{"compound": "AgScP2Se6", "space_group": "P-31c, no. 163", "method": "r2SCAN+rVV10", "bulk over shear modulus": 1.82, "longitudinal sound speed [km/s]": 3.23, "transverse sound speed [km/s]": 1.82, "mean sound speed [km/s]": 2.02, "Debye temperature [K]": 208, "minimum lattice thermal conductivity [W/(m K)]": 0.46}